First-principles data

Task: estimate the DFT-r2SCAN result for silver(I) chloride [No. 194].
Answer: volume of the unit cell 101.2 Å³ and number of formula units Z 2

Q: What does DFT-r2SCAN give for Sn<sub>6</sub>Ni<sub>6</sub>Ta<sub>5</sub> [No. 8]?
A: The unit cell volume (Z = 2) is 622.5 Å³.